Computed values

compound, space group, system, method, remark, result
a-B₀.₇Sc₀.₃O₀.₉₁N₀.₃₉ on a GaN substrate, -, -, r2SCAN with hybrid band edges, a learned potential made the glass, hole barrier 0.135 eV
PtPdSrGe₂, "I-4m2, no. 119", -, r2SCAN meta-GGA, -, width of hyperbolic range 0.00 eV; mean interband ε2 from 800 to 2500 nm 23
tetragonal Heusler SnFeRh₂, -, -, r2SCAN meta-GGA, -, field gradient Vzz (Rh) 1.72 ×10²¹ V/m²; field gradient's asymmetry (Rh) 0.02; field gradient Vzz (Fe) -1.27 ×10²¹ V/m²; field gradient's asymmetry (Fe) 0.01; field gradient Vzz (Sn) -2.81 ×10²¹ V/m²; field gradient's asymmetry (Sn) 0.02
Au₃Zr₂Ag, "P4/mmm, no. 123", -, DFT (PBEsol), doubtful: the cell is unstable against strain in DFT, elastic constant C11 124.6 GPa; elastic constant C12 145.8 GPa; elastic constant C13 154.0 GPa; elastic constant C33 143.3 GPa; elastic constant C44 63.31 GPa
IrCa₄O₆, "R-3c, no. 167", -, HSE06 hybrid DFT, -, hole mass in the heaviest direction 3.4 m_e; hole density of states mass 3.1 m_e; effective density of valence states at 300 K 1.4e+20 per cm³
Al₄N₃P, "Cm, no. 8", -, PET-MAD-S 1.6+D3(BJ) (machine-learned potential), -, volume 12.4 Å³ per atom
Ca2LaNbO6, P21/c, -, r2SCAN meta-GGA, -, mean Bader basin volume (Ca) 12.1 Å³; mean Bader basin volume (La) 18.4 Å³; mean Bader basin volume (Nb) 8.9 Å³; mean Bader basin volume (O) 14.7 Å³
Bi₂BaB₄O₁₀, "P2₁/c, no. 14", Ba vacancy (VBa), r2SCAN with HSE06 band edges, further charges may be stable, unpaired electrons (charge +4) 0.00; unpaired electrons (charge +2) 2; unpaired electrons (charge -1) 1; unpaired electrons (charge -2) 0.00